Computed values

Mg3Zn4 in P63/m by DFT-r2SCAN → elastic constant (C11) 71.0 GPa, elastic constant (C12) 51.4 GPa, elastic constant (C13) 45.8 GPa, elastic constant (C33) 100 GPa, elastic constant (C44) 22.4 GPa
ordered Sn0.2Ge0.8 in Imma, No. 74, +2.4% biaxial strain in (100), no Poisson relaxation by DFT-HSE06 → density of states within about 0.2 eV of the Fermi level 0.027 states/eV per atom, energy relative to the unstrained cell 13.69 meV/atom, mean in-plane stress, positive in tension 3.369 GPa
Na2Cu(C3H2O3N3)4·6H2O in P-1, No. 2 by r²SCAN+rVV10 → shear modulus 12 GPa, Young's modulus 33 GPa
cubic perovskite lead hafnate, carriers: holes by HSE06 with spin-orbit coupling where it matters, at 300 K → density-of-states mass of the holes in HSE06 1.14 mₑ
amorphous Sb37Te55Se8 by r²SCAN+rVV10 (remark: a learned potential made the glass; its conductivities tend to be high) → Cahill-Pohl minimum thermal conductivity at 300 K 0.24 W/(m K), Cahill-Pohl minimum thermal conductivity at high temperature 0.24 W/(m K), longitudinal speed of sound 2.23 km/s, transverse speed of sound 1.17 km/s
a-Hf0.69Zr0.16Mg0.15O1.85 by r²SCAN+rVV10 (remark: a learned potential made the glass) → density 8.257 g/cm³, Young's modulus 148.539 GPa, mean coordination of the cations 6.282, mean bond length 2.102 Å, formation energy -3.640 eV/atom
copper(I) vanadate (230) in Pmn2_1, No. 31 by DFT-r2SCAN (remark: perhaps lowered by a distortion) → surface energy 0.37 J/m2
Cu2AuZn2 in C2/m, No. 12 by DFT-r2SCAN → formation energy -0.14 eV/atom
CaIrO3 in P6322 by DFT-r2SCAN → nearest neighbours (Ir–O) 2.02 Å, nearest neighbours (Ca–O) 2.37 Å
Y2WMnSi2C in Cm by DFT-r2SCAN → log moment slope with log volume 2.43, hydrostatic bulk modulus 119 GPa
CaIn2TiO6 in R3, No. 146, 9 GPa by DD-r²SCANH → computed smallest direct gap 5.555 eV
Ag2Nb3AsS6 in Amm2, No. 38 by DFT-r2SCAN → absorption of a small sphere in water (400 to 700 nm) 8.0 μm²/μm³, absorption of a small sphere in water (700 to 1350 nm) 5.3 μm²/μm³
Cd2SnPbGe2P2As2 in P1, No. 1 by DFT-r2SCAN → lowest optical phonon at the zone centre (negative if imaginary) 37.02 cm⁻¹
CoRu3 in P-6m2, No. 187 by DFT-r2SCAN (remark: without LO-TO splitting) → highest zone-center phonon 271 cm-1
AuCu2Al in F-43m by DFT-r2SCAN → density 10.63 g/cm³, mean distance to the nearest neighbour 2.611 Å, lattice constant a 6.031 Å, shortest distance from Au to another atom 2.611 Å
Ni2TeO6 in P42/mnm by DFT-r2SCAN → Curie Weiss temperature 558 K
orthorhombic AlGaN2(100) [wurtzite (11-20)]/monoclinic TiS3(001) junction by r²SCAN+rVV10 with HSE06 band edges → valence offset (film less substrate) -0.37 eV, conduction offset (film less substrate) 2.93 eV
ordered ZnSiAs0.5P1.5 in C2, No. 5, electrons by r²SCAN + SOC → Seebeck coefficient at 600 K (doping 1e+18 per cm³) -581 μV/K, Seebeck coefficient at 600 K (doping 1e+19 per cm³) -384 μV/K, Seebeck coefficient at 600 K (doping 1e+20 per cm³) -198 μV/K, Seebeck coefficient at 600 K (doping 1e+21 per cm³) -68 μV/K
K2TiW3O12 in R-3m, No. 166 by DFT-r2SCAN → energy above hull 26 meV/atom, cohesive energy 6.09 eV/atom, density 5.39 g/cm³, formation energy with spin-orbit coupling -2.502 eV/atom
AsOF in P2_1, No. 4 by SevenNet-0+D3(BJ) (machine-learned potential) → formation energy -1.62 eV/atom
V2OF5 in C2, No. 5, (001) in-plane biaxial strain of -1.2% by DFT-r2SCAN → volume 12.2 Å³/atom
Ba3PdP4 in Immm, No. 71 by r²SCAN+rVV10 → sunlight absorbed by an opaque piece 65 %, daylight through a 10 nm film 50 %, width of hyperbolic range 0.00 eV, mean interband ε2 from 800 to 2500 nm 8.3
Fe3Pd12Ga in P4/mmm, No. 123 by DFT-r2SCAN → formation energy -0.23 eV/atom
copper thiophosphate in I-42m, No. 121, evaluated at temperature T = 300 K by DFT-r2SCAN → lattice thermal conductivity within one 100 nm grain (a) 2.3 W/(m K), lattice thermal conductivity within one 100 nm grain (b) 2.3 W/(m K), lattice thermal conductivity within one 100 nm grain (c) 2.1 W/(m K)
ordered W0.25Mo0.75 in Immm, No. 71 by DFT-r2SCAN → density of states within about 0.4 eV of the Fermi level 0.553 states/eV per atom, highest zone-centre vibration of the computed cell 271.0 cm⁻¹
Ag7RhC32N24 in P1, No. 1 by DFT-HSE06 → computed band gap 3.66 eV
Y2Cu(SO4)2(TeO3)2 in P-1, No. 2 by DFT-r2SCAN → rms displacement along one axis at 0 K (Y) 0.037 Å, rms displacement along one axis at 0 K (Cu) 0.041 Å, rms displacement along one axis at 0 K (Te) 0.034 Å, rms displacement along one axis at 0 K (S) 0.042 Å, rms displacement along one axis at 0 K (O) 0.061 Å
NaCrGe2Cl8 in P-1, No. 2 by r²SCAN+U+rVV10 → band centre from the valence band top (filled shells, Cl 3p) -2.21 eV
Zr5NiSb3 in P6_3/mcm, No. 193, neutral v_Zr, Wyckoff position 4d (1/3, 2/3, 0), Zr-rich conditions by DFT-r2SCAN → unrelaxed formation energy 1.51 eV, change of net moment 0.0 μB
IrPtAl2 in Cmmm, No. 65 by WC → computed band gap 0.00 eV
SiGe (Ge content 62.5%)/SiGe (Ge content 46.875%) heterostructure, (001) orientation, at the in-plane lattice constant of Si by HSE06 + SOC → electron barrier from the first layer into the second -0.062 eV, hole barrier from the first layer into the second 0.169 eV, computed first layer's gap 0.693 eV, computed second layer's gap 0.799 eV
Ni2HfSnO6 in R3, No. 146 by r²SCAN+U → hole mass (in the ab plane) 5.8 m_e, hole mass (along c) 3.4 m_e